We ran mBEEF on Co2PtNi2Al5 in I4mm (remark: doubtful: it includes the strain energy of another functional's geometry) and found that its relative energy vs. the P4mm ordering with 9% heteroatomic pairs is -12.71 meV atom⁻¹.